DFT results

Q: What does r2SCAN and HSE06 give for CoAlCr4S8 in F-43m?
A: The maximum polar LO phonon wavenumber is 447 cm-1.

Task: estimate the DFT-HSE06 result for silver titanate(1 1 0) surface in C2/c, #15 (Ag termination above O, from the bulk band edges).
Answer: VBM depth below vacuum 6.7 eV

Task: estimate the DFT-r2SCAN result for a vacancy of N next to interstitial H in h-BN in P63/mmc.
Answer: (2+/0) thermodynamic transition level above the valence band edge 0.83 eV and (0/−) thermodynamic transition level above the valence band edge 4.31 eV

Q: What does DFT-r2SCAN give for Sr2ZnWO6 in I4/m?
A: The Frohlich constant for electrons is 4.15, the electron polaron binding energy is 293 meV, the e⁻ polaron eff. mass is 6.6 m₀ and the mean energy of the longitudinal polar phonons is 67 meV.